First-principles data

At the r2SCAN level, Na2AcIO6 (P21/c) shows an energy above hull of 0.0 meV/atom, a cohesive energy of 4.18 eV/atom, a density of 5.87 g/cm³ and a formation energy with spin-orbit coupling of -1.770 eV/atom.